Compound & Symmetry & System & Functional & Remark & Result \\
\hline
Ba2TaN3 & C2/c & electrons & HSE06 + spin-orbit coupling & - & absolute Seebeck coefficient S(T = 300 K) at doping level N = 1e+18 cm⁻³ -516 μV K⁻¹; absolute Seebeck coefficient S(T = 300 K) at doping level N = 1e+19 cm⁻³ -319 μV K⁻¹; absolute Seebeck coefficient S(T = 300 K) at doping level N = 1e+20 cm⁻³ -138 μV K⁻¹; absolute Seebeck coefficient S(T = 300 K) at doping level N = 1e+21 cm⁻³ -40 μV K⁻¹ \\
tetragonal BaPd$_{2}$P$_{4}$ & #139 & p-type transport & r²SCAN + spin-orbit coupling & The undoped crystal's own electrons and holes change the coefficient by 10 μV/K or more up to 10²¹ per cm³ at 300 K, up to 10²¹ at 600 K and up to 10²¹ at 900 K, and the second set's often at heavier doping and lower temperature too. Those values hang on the overlap, and on giving electrons and holes the same relaxation time. r2SCAN can close a real gap. HSE06 gives these bands no gap & absolute Seebeck coefficient S(T = 300 K) at doping level N = 1e+18 cm⁻³ 23 μV K⁻¹; absolute Seebeck coefficient S(T = 300 K) at doping level N = 1e+19 cm⁻³ 23 μV K⁻¹; absolute Seebeck coefficient S(T = 300 K) at doping level N = 1e+20 cm⁻³ 22 μV K⁻¹; absolute Seebeck coefficient S(T = 300 K) at doping level N = 1e+21 cm⁻³ 18 μV K⁻¹ \\
monoclinic Lu$_{2}$O$_{2}$(O$_{2}$) & #12 & p-type transport & r²SCAN + spin-orbit coupling & - & absolute Seebeck coefficient S(T = 300 K) at doping level N = 1e+18 cm⁻³ 658 μV K⁻¹; absolute Seebeck coefficient S(T = 300 K) at doping level N = 1e+19 cm⁻³ 460 μV K⁻¹; absolute Seebeck coefficient S(T = 300 K) at doping level N = 1e+20 cm⁻³ 264 μV K⁻¹; absolute Seebeck coefficient S(T = 300 K) at doping level N = 1e+21 cm⁻³ 96 μV K⁻¹ \\
monoclinic CaYCuTe$_{3}$ & #11 & conduction electrons & r²SCAN + spin-orbit coupling & The undoped crystal's own electrons and holes change the coefficient by 10 μV/K or more up to 10¹⁸ per cm³ at 600 K and up to 10¹⁹ at 900 K, and the second set's often at heavier doping and lower temperature too. Those values hang on the gap, and on giving electrons and holes the same relaxation time. r2SCAN usually makes a gap too narrow. HSE06 gives these bands a gap of 0.92 eV & absolute Seebeck coefficient S(T = 300 K) at doping level N = 1e+18 cm⁻³ -454 μV K⁻¹; absolute Seebeck coefficient S(T = 300 K) at doping level N = 1e+19 cm⁻³ -258 μV K⁻¹; absolute Seebeck coefficient S(T = 300 K) at doping level N = 1e+20 cm⁻³ -78 μV K⁻¹ \\
tetragonal Zn$_{2}$GeTe$_{4}$ & #121 & p-type transport & HSE06 + spin-orbit coupling & - & absolute Seebeck coefficient S(T = 300 K) at doping level N = 1e+18 cm⁻³ 470 μV K⁻¹; absolute Seebeck coefficient S(T = 300 K) at doping level N = 1e+19 cm⁻³ 278 μV K⁻¹; absolute Seebeck coefficient S(T = 300 K) at doping level N = 1e+20 cm⁻³ 113 μV K⁻¹; absolute Seebeck coefficient S(T = 300 K) at doping level N = 1e+21 cm⁻³ 32 μV K⁻¹ \\
trigonal YMgCuP$_{2}$ & #156 & conduction electrons & r²SCAN + spin-orbit coupling & The undoped crystal's own electrons and holes change the coefficient by 10 μV/K or more up to 10¹⁹ per cm³ at 600 K and up to 10²⁰ at 900 K, and the second set's often at heavier doping and lower temperature too. Those values, of which some even have their sign reversed, hang on the gap, and on giving electrons and holes the same relaxation time. r2SCAN usually makes a gap too narrow. HSE06 gives these bands a gap of 0.77 eV & absolute Seebeck coefficient S(T = 300 K) at doping level N = 1e+18 cm⁻³ -525 μV K⁻¹; absolute Seebeck coefficient S(T = 300 K) at doping level N = 1e+19 cm⁻³ -328 μV K⁻¹; absolute Seebeck coefficient S(T = 300 K) at doping level N = 1e+20 cm⁻³ -147 μV K⁻¹; absolute Seebeck coefficient S(T = 300 K) at doping level N = 1e+21 cm⁻³ -48 μV K⁻¹ \\
orthorhombic BaPd & #63 & conduction electrons & r²SCAN + spin-orbit coupling & The undoped crystal's own electrons and holes change the coefficient by 10 μV/K or more up to 10²⁰ per cm³ at 300 K, up to 10²⁰ at 600 K and up to 10²¹ at 900 K, and the second set's often at heavier doping and lower temperature too. Those values, of which some even have their sign reversed, hang on the overlap, and on giving electrons and holes the same relaxation time & absolute Seebeck coefficient S(T = 300 K) at doping level N = 1e+18 cm⁻³ 28 μV K⁻¹; absolute Seebeck coefficient S(T = 300 K) at doping level N = 1e+19 cm⁻³ 27 μV K⁻¹; absolute Seebeck coefficient S(T = 300 K) at doping level N = 1e+20 cm⁻³ 18 μV K⁻¹; absolute Seebeck coefficient S(T = 300 K) at doping level N = 1e+21 cm⁻³ -34 μV K⁻¹ \\
cubic SrF$_{2}$ & - & p-type transport & r²SCAN + spin-orbit coupling & - & absolute Seebeck coefficient S(T = 300 K) at doping level N = 1e+18 cm⁻³ 843 μV K⁻¹; absolute Seebeck coefficient S(T = 300 K) at doping level N = 1e+19 cm⁻³ 645 μV K⁻¹; absolute Seebeck coefficient S(T = 300 K) at doping level N = 1e+20 cm⁻³ 448 μV K⁻¹; absolute Seebeck coefficient S(T = 300 K) at doping level N = 1e+21 cm⁻³ 262 μV K⁻¹ \\
tetragonal MoO$_{3}$ & #129 & conduction electrons & HSE06 + spin-orbit coupling & - & absolute Seebeck coefficient S(T = 300 K) at doping level N = 1e+18 cm⁻³ -496 μV K⁻¹; absolute Seebeck coefficient S(T = 300 K) at doping level N = 1e+19 cm⁻³ -297 μV K⁻¹; absolute Seebeck coefficient S(T = 300 K) at doping level N = 1e+20 cm⁻³ -106 μV K⁻¹; absolute Seebeck coefficient S(T = 300 K) at doping level N = 1e+21 cm⁻³ -13 μV K⁻¹ \\
Ru2Ge3 & Pbcn & holes & HSE & - & absolute Seebeck coefficient S(T = 300 K) at doping level N = 1e+18 cm⁻³ 321 μV K⁻¹; absolute Seebeck coefficient S(T = 300 K) at doping level N = 1e+19 cm⁻³ 141 μV K⁻¹; absolute Seebeck coefficient S(T = 300 K) at doping level N = 1e+20 cm⁻³ 43 μV K⁻¹ \\
cubic PtIn$_{6}$Si$_{2}$O$_{9}$ & #225 & p-type transport & HSE06 + spin-orbit coupling & - & absolute Seebeck coefficient S(T = 300 K) at doping level N = 1e+18 cm⁻³ 732 μV K⁻¹; absolute Seebeck coefficient S(T = 300 K) at doping level N = 1e+19 cm⁻³ 533 μV K⁻¹; absolute Seebeck coefficient S(T = 300 K) at doping level N = 1e+20 cm⁻³ 337 μV K⁻¹; absolute Seebeck coefficient S(T = 300 K) at doping level N = 1e+21 cm⁻³ 151 μV K⁻¹ \\
cubic Lu$_{3}$TlC & #221 & p-type transport & r²SCAN + spin-orbit coupling & The undoped crystal's own electrons and holes change the coefficient by 10 μV/K or more up to 10²⁰ per cm³ at 300 K, up to 10²⁰ at 600 K and up to 10²¹ at 900 K, and the second set's often at heavier doping and lower temperature too. Those values, of which some even have their sign reversed, hang on the overlap, and on giving electrons and holes the same relaxation time. r2SCAN can close a real gap. HSE06 gives these bands no gap & absolute Seebeck coefficient S(T = 300 K) at doping level N = 1e+18 cm⁻³ -64 μV K⁻¹; absolute Seebeck coefficient S(T = 300 K) at doping level N = 1e+19 cm⁻³ -59 μV K⁻¹; absolute Seebeck coefficient S(T = 300 K) at doping level N = 1e+20 cm⁻³ 24 μV K⁻¹; absolute Seebeck coefficient S(T = 300 K) at doping level N = 1e+21 cm⁻³ 57 μV K⁻¹ \\
orthorhombic BaZrO$_{3}$ & #74 & conduction electrons & HSE06 + spin-orbit coupling & - & absolute Seebeck coefficient S(T = 300 K) at doping level N = 1e+18 cm⁻³ -518 μV K⁻¹; absolute Seebeck coefficient S(T = 300 K) at doping level N = 1e+19 cm⁻³ -323 μV K⁻¹; absolute Seebeck coefficient S(T = 300 K) at doping level N = 1e+20 cm⁻³ -153 μV K⁻¹; absolute Seebeck coefficient S(T = 300 K) at doping level N = 1e+21 cm⁻³ -48 μV K⁻¹ \\
hexagonal MoTe$_{2}$ & #187 & p-type transport & r²SCAN + spin-orbit coupling & The undoped crystal's own electrons and holes change the coefficient by 10 μV/K or more up to 10¹⁹ per cm³ at 900 K, and the second set's often at heavier doping and lower temperature too. Those values hang on the gap, and on giving electrons and holes the same relaxation time. r2SCAN usually makes a gap too narrow. HSE06 gives these bands a gap of 1.25 eV & absolute Seebeck coefficient S(T = 300 K) at doping level N = 1e+18 cm⁻³ 512 μV K⁻¹; absolute Seebeck coefficient S(T = 300 K) at doping level N = 1e+19 cm⁻³ 316 μV K⁻¹; absolute Seebeck coefficient S(T = 300 K) at doping level N = 1e+20 cm⁻³ 143 μV K⁻¹; absolute Seebeck coefficient S(T = 300 K) at doping level N = 1e+21 cm⁻³ 48 μV K⁻¹ \\
trigonal InGa$_{2}$F$_{9}$ & #150 & p-type transport & HSE06 + spin-orbit coupling & The holes are so heavy that they may hop rather than move in bands, which the calculation assumes & absolute Seebeck coefficient S(T = 300 K) at doping level N = 1e+18 cm⁻³ 765 μV K⁻¹; absolute Seebeck coefficient S(T = 300 K) at doping level N = 1e+19 cm⁻³ 567 μV K⁻¹; absolute Seebeck coefficient S(T = 300 K) at doping level N = 1e+20 cm⁻³ 370 μV K⁻¹; absolute Seebeck coefficient S(T = 300 K) at doping level N = 1e+21 cm⁻³ 180 μV K⁻¹ \\
tetragonal scheelite BiVO4 & I41/a & holes & HSE06 + spin-orbit coupling & - & absolute Seebeck coefficient S(T = 300 K) at doping level N = 1e+18 cm⁻³ 679 μV K⁻¹; absolute Seebeck coefficient S(T = 300 K) at doping level N = 1e+19 cm⁻³ 481 μV K⁻¹; absolute Seebeck coefficient S(T = 300 K) at doping level N = 1e+20 cm⁻³ 287 μV K⁻¹; absolute Seebeck coefficient S(T = 300 K) at doping level N = 1e+21 cm⁻³ 116 μV K⁻¹ \\
rhombohedral NdOF & #166 & p-type transport & r²SCAN + spin-orbit coupling & - & absolute Seebeck coefficient S(T = 300 K) at doping level N = 1e+18 cm⁻³ 713 μV K⁻¹; absolute Seebeck coefficient S(T = 300 K) at doping level N = 1e+19 cm⁻³ 515 μV K⁻¹; absolute Seebeck coefficient S(T = 300 K) at doping level N = 1e+20 cm⁻³ 316 μV K⁻¹; absolute Seebeck coefficient S(T = 300 K) at doping level N = 1e+21 cm⁻³ 122 μV K⁻¹ \\
inverse spinel MgIn$_{2}$O$_{4}$ & #91 & conduction electrons & r²SCAN + spin-orbit coupling & - & absolute Seebeck coefficient S(T = 300 K) at doping level N = 1e+18 cm⁻³ -316 μV K⁻¹; absolute Seebeck coefficient S(T = 300 K) at doping level N = 1e+19 cm⁻³ -138 μV K⁻¹; absolute Seebeck coefficient S(T = 300 K) at doping level N = 1e+20 cm⁻³ -37 μV K⁻¹ \\
trigonal BaY$_{6}$Si$_{3}$B$_{6}$O$_{24}$F$_{2}$ & #156 & conduction electrons & HSE06 + spin-orbit coupling & - & absolute Seebeck coefficient S(T = 300 K) at doping level N = 1e+18 cm⁻³ -471 μV K⁻¹; absolute Seebeck coefficient S(T = 300 K) at doping level N = 1e+19 cm⁻³ -277 μV K⁻¹; absolute Seebeck coefficient S(T = 300 K) at doping level N = 1e+20 cm⁻³ -110 μV K⁻¹ \\
clinopyroxene-type LiVO$_{3}$ & - & conduction electrons & HSE06 + spin-orbit coupling & The electrons are so heavy that they may hop rather than move in bands, which the calculation assumes & absolute Seebeck coefficient S(T = 300 K) at doping level N = 1e+18 cm⁻³ -727 μV K⁻¹; absolute Seebeck coefficient S(T = 300 K) at doping level N = 1e+19 cm⁻³ -529 μV K⁻¹; absolute Seebeck coefficient S(T = 300 K) at doping level N = 1e+20 cm⁻³ -331 μV K⁻¹; absolute Seebeck coefficient S(T = 300 K) at doping level N = 1e+21 cm⁻³ -140 μV K⁻¹ \\
cotunnite-type PbBr$_{2}$ & #62 & p-type transport & r²SCAN + spin-orbit coupling & - & absolute Seebeck coefficient S(T = 300 K) at doping level N = 1e+18 cm⁻³ 763 μV K⁻¹; absolute Seebeck coefficient S(T = 300 K) at doping level N = 1e+19 cm⁻³ 565 μV K⁻¹; absolute Seebeck coefficient S(T = 300 K) at doping level N = 1e+20 cm⁻³ 367 μV K⁻¹; absolute Seebeck coefficient S(T = 300 K) at doping level N = 1e+21 cm⁻³ 168 μV K⁻¹ \\
sellaite (MgF$_{2}$) & - & conduction electrons & HSE06 + spin-orbit coupling & - & absolute Seebeck coefficient S(T = 300 K) at doping level N = 1e+18 cm⁻³ -413 μV K⁻¹; absolute Seebeck coefficient S(T = 300 K) at doping level N = 1e+19 cm⁻³ -221 μV K⁻¹; absolute Seebeck coefficient S(T = 300 K) at doping level N = 1e+20 cm⁻³ -72 μV K⁻¹ \\
Bi4GeTe7 & P-3m1 & holes & r²SCAN + spin-orbit coupling & The undoped crystal's own electrons and holes change the coefficient by 10 μV/K or more up to 10¹⁹ per cm³ at 300 K, up to 10²⁰ at 600 K and up to 10²⁰ at 900 K, and the second set's often at heavier doping and lower temperature too. Those values hang on the gap, and on giving electrons and holes the same relaxation time. r2SCAN can close a real gap. HSE06 gives these bands a gap of 0.01 eV & absolute Seebeck coefficient S(T = 300 K) at doping level N = 1e+18 cm⁻³ 50 μV K⁻¹; absolute Seebeck coefficient S(T = 300 K) at doping level N = 1e+19 cm⁻³ 196 μV K⁻¹; absolute Seebeck coefficient S(T = 300 K) at doping level N = 1e+20 cm⁻³ 123 μV K⁻¹ \\
PbSb2O6-type SrSb$_{2}$O$_{6}$ & #162 & conduction electrons & r²SCAN + spin-orbit coupling & - & absolute Seebeck coefficient S(T = 300 K) at doping level N = 1e+18 cm⁻³ -384 μV K⁻¹; absolute Seebeck coefficient S(T = 300 K) at doping level N = 1e+19 cm⁻³ -195 μV K⁻¹; absolute Seebeck coefficient S(T = 300 K) at doping level N = 1e+20 cm⁻³ -60 μV K⁻¹ \\